intermetallic Ba₆RhPtAu (space group #163) / r2SCAN / DOS at the Fermi level 0.57 per eV per atom
intermetallic Ca₂NiAl₃ (space group #166) / r2SCAN / DOS at the Fermi level 0.50 per eV per atom
calcium nickel gallium arsenide (Ca₂Ni₄GaAs₃) (space group #115) / r2SCAN / DOS at the Fermi level 0.60 per eV per atom
intermetallic La₃Zn₂Al₄ (space group #12) / r2SCAN / DOS at the Fermi level 0.58 per eV per atom
copper tantalum sulfide (CuTaS₂) (space group #194) / r2SCAN / DOS at the Fermi level 0.034 per eV per atom
Ca8Mg (space group I4/mmm) / r2SCAN / DOS at the Fermi level 1.05 per eV per atom
intermetallic Ag₂AuAl (space group #12) / r2SCAN / DOS at the Fermi level 0.24 per eV per atom
wilkmanite (trinickel tetraselenide) / r2SCAN / DOS at the Fermi level 0.42 per eV per atom
Sb₃Se₂ (space group #166) / r2SCAN+rVV10 / DOS at the Fermi level 0.58 per eV per atom
intermetallic Y₂ZrIn (space group #123) / r2SCAN / DOS at the Fermi level 0.66 per eV per atom
intermetallic Zr₃RuIr₂Ga₃ (space group #189) / r2SCAN / DOS at the Fermi level 0.54 per eV per atom
strontium copper gallium germanide (Sr₂Cu₃Ga₄Ge) (space group #115) / r2SCAN / DOS at the Fermi level 0.38 per eV per atom
intermetallic Hf₃CoPd₂Al₃ (space group #189) / r2SCAN / DOS at the Fermi level 0.65 per eV per atom
manganese chromium selenide (Mn₂CrSe₄) (space group #1) / r2SCAN / DOS at the Fermi level 0.10 per eV per atom
LiMgPdSn-type MnFeCoGa / r2SCAN / DOS at the Fermi level 0.44 per eV per atom
intermetallic Gd₃Ni₆Ga₂ (space group #229) / r2SCAN / DOS at the Fermi level 0.37 per eV per atom
intermetallic BaGa₂Sn (space group #62) / r2SCAN / DOS at the Fermi level 0.27 per eV per atom
intermetallic HfVAu₄ (space group #123) / r2SCAN / DOS at the Fermi level 0.37 per eV per atom
intermetallic ZrRuGa₅ (space group #123) / r2SCAN / DOS at the Fermi level 0.33 per eV per atom
intermetallic Ag₄Zn₅Ga (space group #123) / r2SCAN / DOS at the Fermi level 0.28 per eV per atom
tantalum palladium phosphide (TaPd₅P) (space group #123) / r2SCAN / DOS at the Fermi level 0.59 per eV per atom
La2Co2Cu (space group Immm) / r2SCAN / DOS at the Fermi level 0.50 per eV per atom
intermetallic IrAu₅Zn₆ (space group #12) / r2SCAN / DOS at the Fermi level 0.27 per eV per atom
intermetallic Ca₂Ag₂Ga (space group #12) / r2SCAN / DOS at the Fermi level 0.58 per eV per atom